Ca₆CoPd₈Si₃ in #12
functional: PBEsol
unit cell volume: 626.4 Å³
number of atoms in the cell: 36

V₂Ru₃Zn in #123
functional: HSE12
unit cell volume (6 atoms): 79.26 Å³

SiO₂ in #179
functional: PBEsol
unit cell volume (Z = 6): 328.2 Å³

YPdZn in #189
functional: r2SCAN
unit cell volume (Z = 3): 175.5 Å³

Ge₅SbTe₄ in #139
functional: r2SCAN+rVV10
unit cell volume: 510.6 Å³
number of atoms in the cell: 20

KNaBi8O12I2 in Immm
functional: PBEsol
unit cell volume: 1202 Å³
number of formula units Z: 2
volume per atom: 25.04 Å³

Mo2O3 in Ia-3
functional: r2SCAN+U
unit cell volume (Z = 16): 994.4 Å³

ZnBeSi₂N₄ in #7
functional: HSE06
unit cell volume (16 atoms): 148.5 Å³

Y₃Ni₂CuAl₃ in #189
functional: MACE-MPA-0 (machine-learned potential)
unit cell volume (Z = 1): 167.1 Å³

ordered Rb₀.₅Li₀.₅NpS₂ in #63
functional: r2SCAN
unit cell volume (32 atoms): 821.8 Å³
volume per atom: 25.68 Å³

MnP-type WP in Pnma
functional: LDA
unit cell volume (8 atoms): 112.9 Å³

LuOs3B2 in P6/mmm
functional: r2SCAN
unit cell volume (6 atoms): 78.62 Å³
volume per atom: 13.10 Å³

TiTa in Cmmm
functional: SevenNet-0 (machine-learned potential)
unit cell volume: 353.9 Å³
number of formula units Z: 10

Sc₃Rh₄TiTe₄ in #215
functional: r2SCAN
unit cell volume: 244.3 Å³
number of formula units Z: 1

GeSnO₄ in #65
functional: PBEsol
unit cell volume: 129.5 Å³
number of formula units Z: 2
volume per atom: 10.80 Å³

Si8C2Sn5Ge in Amm2
functional: r2SCAN
unit cell volume: 682.7 Å³
number of atoms in the cell: 32